- C4H12CoN2O6S2 (space group P21/c): r2SCAN+rVV10 total magnetization per formula unit 0.00 Bohr magnetons
- tetragonal Ni₄Cu (space group I4/mmm, No. 139): DFT-r2SCAN (remark: another spin order may be lower) net magnetic moment 2.71 μB per formula unit
- tetragonal CaCoC (space group P4₂/mmc, No. 131): DFT-r2SCAN total magnetization per formula unit 0.00 Bohr magnetons
- ThIr2B2 (space group Fddd): DFT-r2SCAN total magnetization per formula unit 0.00 Bohr magnetons